First-principles data

Crystal	Space group	Functional	Theoretical VBM–CBM gap [eV]
Ca₃LaBi₂	I4mm	r²SCAN+rVV10	0.00
LuCuS₂	Pnma	DD-r²SCANH with spin-orbit coupling	2.82